Lu2AlSi2 (Immm, orthorhombic) | HSE06 | unit cell volume (10 atoms) 191.3 Å³ | volume per atom 19.13 Å³